| crystal | symmetry | system | theory | interfacial adhesion work W_adh with Cu(111) at the r²SCAN+rVV10 level [J/m2] |
|---|---|---|---|---|
| intermetallic LiHf₃Re₂ | No. 164 | partner: Cu(111), face: (0 0 1) | r2SCAN+rVV10 | 3.58 |